{"formula": "rhombohedral GaCrF6", "sg": "R-3", "xc": "r²SCAN+U", "formation energy [eV per atom]": -2.98}